Calculated properties

- Ru2Co3Si10 in R-3m: GGA-PBEsol unit cell volume (hexagonal axes, Z = 3) 602.2 Å³, volume per atom 13.38 Å³
- Cs2AgNiF6 in Pmma: r2SCAN+U volume of the unit cell 319.0 Å³, number of atoms in the cell 20, volume per atom 15.95 Å³
- GdTaO4 in P2/c: r²SCAN unit cell volume 151.5 Å³, number of atoms in the cell 12, volume per atom 12.63 Å³
- KLaIn2I6 in R3: GGA-PBEsol volume of the conventional unit cell (hexagonal axes, Z = 3) 1380 Å³